Calculated properties

* Mg2ZrNi (No. 99): r²SCAN energy above hull 109 meV/atom, cohesive energy 3.56 eV/atom, states at Fermi level 0.66 per eV per atom, unenhanced Sommerfeld coefficient 6.20 mJ/(mol K²), density 4.36 g/cm³
* TiCrB3 (No. 63): r²SCAN energy above hull 48 meV/atom, cohesive energy 6.14 eV/atom, states at Fermi level 0.46 per eV per atom, unenhanced Sommerfeld coefficient 5.40 mJ/(mol K²), density 5.14 g/cm³
* Ni4GeP (No. 62): r²SCAN energy above hull 20 meV/atom, cohesive energy 4.71 eV/atom, states at Fermi level 0.40 per eV per atom, unenhanced Sommerfeld coefficient 5.70 mJ/(mol K²), density 8.22 g/cm³
* Ca3Zn4In2 (No. 12): r²SCAN energy above hull 20 meV/atom, cohesive energy 2.28 eV/atom, states at Fermi level 0.39 per eV per atom, unenhanced Sommerfeld coefficient 8.28 mJ/(mol K²), density 4.91 g/cm³
* Sc4P3S (Pm-3m): r²SCAN energy above hull 4 meV/atom, cohesive energy 5.51 eV/atom, states at Fermi level 0.22 per eV per atom, unenhanced Sommerfeld coefficient 4.08 mJ/(mol K²), density 3.42 g/cm³
* CaSc4Sb5 (Immm): r2SCAN+rVV10 energy above hull 41 meV/atom, cohesive energy 4.39 eV/atom, states at Fermi level 0.22 per eV per atom, unenhanced Sommerfeld coefficient 5.3 mJ/(mol K²), density 5.23 g/cm³, formation energy with spin-orbit coupling -1.085 eV/atom
* Ca2Cu3Zn4 (Fmmm): r²SCAN energy above hull 72 meV/atom, cohesive energy 2.58 eV/atom, states at Fermi level 0.40 per eV per atom, unenhanced Sommerfeld coefficient 8.37 mJ/(mol K²), density 5.82 g/cm³
* BaPd8P4 (No. 87): r²SCAN energy above hull 0.0 meV/atom, cohesive energy 4.40 eV/atom, states at Fermi level 0.39 per eV per atom, unenhanced Sommerfeld coefficient 12.1 mJ/(mol K²), density 8.20 g/cm³
* LaPd8Bi2 (No. 71): r²SCAN energy above hull 104 meV/atom, cohesive energy 4.12 eV/atom, states at Fermi level 0.41 per eV per atom, unenhanced Sommerfeld coefficient 10.7 mJ/(mol K²), density 11.25 g/cm³, formation energy with spin-orbit coupling -0.326 eV/atom
* La4GeTe3 (No. 139): r2SCAN+rVV10 energy above hull 23 meV/atom, cohesive energy 5.25 eV/atom, states at Fermi level 0.44 per eV per atom, unenhanced Sommerfeld coefficient 8.24 mJ/(mol K²), density 6.34 g/cm³, formation energy with spin-orbit coupling -1.684 eV/atom
* Y3SbS2 (No. 164): r²SCAN energy above hull 46 meV/atom, cohesive energy 5.40 eV/atom, states at Fermi level 0.34 per eV per atom, unenhanced Sommerfeld coefficient 4.86 mJ/(mol K²), density 5.26 g/cm³, formation energy with spin-orbit coupling -1.930 eV/atom
* MnIr2 (Cm): r²SCAN energy above hull 46 meV/atom, cohesive energy 6.10 eV/atom, states at Fermi level 0.64 per eV per atom, unenhanced Sommerfeld coefficient 4.56 mJ/(mol K²), density 17.36 g/cm³, formation energy with spin-orbit coupling -0.280 eV/atom
* CaYCo (C2/m): r²SCAN energy above hull 99 meV/atom, cohesive energy 3.62 eV/atom, states at Fermi level 0.62 per eV per atom, unenhanced Sommerfeld coefficient 4.38 mJ/(mol K²), density 3.80 g/cm³
* Ti4Ni2N (No. 227): r²SCAN energy above hull 0.0 meV/atom, cohesive energy 5.58 eV/atom, states at Fermi level 0.79 per eV per atom, unenhanced Sommerfeld coefficient 13.02 mJ/(mol K²), density 6.02 g/cm³
* Y6NiSb2 (P-62m): r2SCAN+rVV10 energy above hull 9 meV/atom, cohesive energy 4.81 eV/atom, states at Fermi level 0.57 per eV per atom, unenhanced Sommerfeld coefficient 11.97 mJ/(mol K²), density 5.76 g/cm³, formation energy with spin-orbit coupling -0.752 eV/atom
* BaOs2P2 (No. 139): r²SCAN energy above hull 0.0 meV/atom, cohesive energy 5.82 eV/atom, states at Fermi level 0.34 per eV per atom, unenhanced Sommerfeld coefficient 4.00 mJ/(mol K²), density 9.55 g/cm³, formation energy with spin-orbit coupling -0.784 eV/atom
* Ag2Au8Si (No. 44): r²SCAN energy above hull 37 meV/atom, cohesive energy 3.45 eV/atom, states at Fermi level 0.20 per eV per atom, unenhanced Sommerfeld coefficient 5.2 mJ/(mol K²), density 15.49 g/cm³, formation energy with spin-orbit coupling -0.010 eV/atom
* HfGa2 (No. 141): r²SCAN energy above hull 0.0 meV/atom, cohesive energy 4.51 eV/atom, states at Fermi level 0.29 per eV per atom, unenhanced Sommerfeld coefficient 2.07 mJ/(mol K²), density 10.24 g/cm³, formation energy with spin-orbit coupling -0.500 eV/atom
* MnNi3 (Pmmm): r²SCAN energy above hull 93 meV/atom, cohesive energy 4.41 eV/atom, states at Fermi level 0.68 per eV per atom, unenhanced Sommerfeld coefficient 6.44 mJ/(mol K²), density 8.50 g/cm³
* ScNiRh2 (No. 123): r²SCAN energy above hull 38 meV/atom, cohesive energy 5.44 eV/atom, states at Fermi level 0.98 per eV per atom, unenhanced Sommerfeld coefficient 9.28 mJ/(mol K²), density 9.15 g/cm³
* BiMnO4 (I41/amd): r2SCAN+U energy above hull 174 meV/atom, states at Fermi level 0.008 per eV per atom, unenhanced Sommerfeld coefficient 0.114 mJ/(mol K²), density 6.49 g/cm³, formation energy with spin-orbit coupling -1.279 eV/atom
* Cu2TiSn (No. 194): r²SCAN energy above hull 69 meV/atom, cohesive energy 4.05 eV/atom, states at Fermi level 0.32 per eV per atom, unenhanced Sommerfeld coefficient 3.00 mJ/(mol K²), density 7.82 g/cm³, formation energy with spin-orbit coupling -0.115 eV/atom
* LaCo2P2 (No. 129): r²SCAN energy above hull 72 meV/atom, cohesive energy 4.97 eV/atom, states at Fermi level 0.49 per eV per atom, unenhanced Sommerfeld coefficient 5.80 mJ/(mol K²), density 7.03 g/cm³; vs experimental value: LaCo2P2 (I4/mmm): Sommerfeld coefficient = 19 mJ/(mol K²) (single crystal, C/T vs T^2 plot)
* YSc2Ir (No. 62): r²SCAN energy above hull 48 meV/atom, cohesive energy 5.45 eV/atom, states at Fermi level 0.94 per eV per atom, unenhanced Sommerfeld coefficient 8.84 mJ/(mol K²), density 6.63 g/cm³, formation energy with spin-orbit coupling -0.623 eV/atom
* Sc8Ru2Sn (No. 44): r²SCAN energy above hull 64 meV/atom, cohesive energy 4.77 eV/atom, states at Fermi level 0.53 per eV per atom, unenhanced Sommerfeld coefficient 13.9 mJ/(mol K²), density 4.81 g/cm³, formation energy with spin-orbit coupling -0.401 eV/atom
* LaInB12 (Fm-3m): r²SCAN energy above hull 85 meV/atom, cohesive energy 5.99 eV/atom, states at Fermi level 0.07 per eV per atom, unenhanced Sommerfeld coefficient 2.2 mJ/(mol K²), density 4.30 g/cm³
* HfPd2Al5 (I4/mmm): r²SCAN energy above hull 8 meV/atom, cohesive energy 4.75 eV/atom, states at Fermi level 0.19 per eV per atom, unenhanced Sommerfeld coefficient 3.52 mJ/(mol K²), density 7.01 g/cm³, formation energy with spin-orbit coupling -0.684 eV/atom
* AmCm4O10 (No. 166): r²SCAN energy above hull 3 meV/atom, cohesive energy 6.11 eV/atom, states at Fermi level 0.54 per eV per atom, unenhanced Sommerfeld coefficient 1.53 ×10⁻⁴ k_B/K per atom, density 11.64 g/cm³, net moment 29 μB per formula unit
* NiTeSe3 (No. 12): r²SCAN energy above hull 129 meV/atom, cohesive energy 2.97 eV/atom, states at Fermi level 0.43 per eV per atom, unenhanced Sommerfeld coefficient 5.10 mJ/(mol K²), density 5.85 g/cm³, formation energy with spin-orbit coupling -0.071 eV/atom
* Fr2TlAuCl6 (No. 225): r2SCAN+rVV10 energy above hull 49 meV/atom, states at Fermi level 0.27 per eV per atom, unenhanced Sommerfeld coefficient 6.5 mJ/(mol K²), density 5.95 g/cm³, formation energy with spin-orbit coupling -1.397 eV/atom
* TiMnAs2 (No. 164): r²SCAN energy above hull 0.0 meV/atom, cohesive energy 4.19 eV/atom, states at Fermi level 0.43 per eV per atom, unenhanced Sommerfeld coefficient 4.04 mJ/(mol K²), density 6.02 g/cm³
* La4CuSn8 (No. 25): r²SCAN energy above hull 15 meV/atom, cohesive energy 4.20 eV/atom, states at Fermi level 0.44 per eV per atom, unenhanced Sommerfeld coefficient 13.7 mJ/(mol K²), density 7.04 g/cm³, formation energy with spin-orbit coupling -0.685 eV/atom